DFT results

HfMnAu6 (space group C2/m) was studied in HSE06 hybrid DFT, where its volume of the conventional unit cell (16 atoms) equals 282.5 Å³.